| compound | space group | system | method | remark | E_f(q = +1, E_F = E_VBM) [eV] |
|---|---|---|---|---|---|
| rhombohedral ordered Ga1.5Al0.5O3 | R-3 | native Ga interstitial (Ga_i), Δμ at the growth limit of lowest defect ΔH_f | r2SCAN with HSE06 band edges | further charges may be stable | 2.72 |